formula; method; unit cell volume [Å³]; number of atoms in the cell
zinc blende InSb; PET-MAD-S 1.6 (machine-learned potential); 279.8; 8